First-principles data

r²SCAN+rVV10 with independent particles and HSE06's gap, at 589 nm run on InTeBr in P3m1 finished: birefringence at 589 nm (if below the direct band gap) = 0.244, refractive index at 589 nm (for photon energies below the direct gap) = 2.68
r²SCAN with independent particles and G0W0's gap, at 589 nm run on Mg4Te3Se in P-4m2 finished: birefringence at 589 nm (if below the direct band gap) = 0.011, refractive index at 589 nm (for photon energies below the direct gap) = 2.20